Computed values

## Sn₃Se₄ (space group Pbam, orthorhombic)
DFT (PBEsol) results
unit cell volume: 383.8 Å³
number of formula units Z: 2

## W₃Co₂Rh (space group P1̄, triclinic)
MACE-MPA-0 (machine-learned potential) results
unit cell volume: 163.7 Å³
number of formula units Z: 2

## LiLuSTe (space group P3m1, trigonal)
mBEEF results
unit cell volume (4 atoms): 100.3 Å³

## TiCr₂AlC₂ (chromium titanium aluminum carbide) (space group P6₃/mmc, hexagonal)
r2SCAN meta-GGA results
unit cell volume (12 atoms): 133.6 Å³

## InGaAsP (space group Pm, monoclinic)
PET-OMat-S (machine-learned potential) results
unit cell volume: 200.3 Å³
number of formula units Z: 2

## BaIrTe₃ (space group P2₁/c, monoclinic)
r2SCAN meta-GGA results
unit cell volume (Z = 4): 673.4 Å³

## ZrTa₇Si₈ (space group Pmmm, orthorhombic)
DFT (PBEsol) results
unit cell volume (16 atoms): 250.7 Å³
volume per atom: 15.67 Å³

## ZnBiInS₄ (space group Imma, orthorhombic)
r2SCAN meta-GGA results
unit cell volume (28 atoms): 651.8 Å³

## ZnHgSSe (space group Cc, monoclinic)
r²SCANh results
unit cell volume (16 atoms): 384.7 Å³
volume per atom: 24.04 Å³

## VRu (space group P4/mmm, tetragonal)
PET-OMat-S (machine-learned potential) results
unit cell volume (Z = 1): 27.16 Å³

## CsBa2Ir2Si7 (space group Cmcm)
DFT (PBEsol) results
unit cell volume: 1036 Å³
number of formula units Z: 4

## CaMn₂Se₃ (space group P3̄m1, trigonal)
PET-OMat-S (machine-learned potential) results
remark: not the ground state
unit cell volume: 133.9 Å³
number of atoms in the cell: 6
volume per atom: 22.32 Å³

## ZrCo₄As₂ (space group P4₂/mnm, tetragonal)
r2SCAN meta-GGA results
unit cell volume: 186.2 Å³
number of formula units Z: 2

## NdLuO3 (space group Pnma)
r2SCAN meta-GGA results
unit cell volume (Z = 4): 286.2 Å³

## Hf₂SnS₆ (space group C2/m, monoclinic)
optB88-vdW results
unit cell volume (Z = 2): 412.8 Å³
volume per atom: 22.93 Å³

## Au₂P₂Se₃S (space group P1, triclinic)
vdW-DF-cx results
unit cell volume: 178.2 Å³
number of formula units Z: 1
volume per atom: 22.28 Å³